Ba4PI5 in Immm | PET-OMAD-S (machine-learned potential) | cell volume (20 atoms): 886.6 Å³
Ne in Fm-3m | r2SCAN+D3(BJ) (remark: doubtful: two programs disagree under rVV10) | cell volume: 69.22 Å³ | number of atoms in the cell: 4 | volume per atom: 17.31 Å³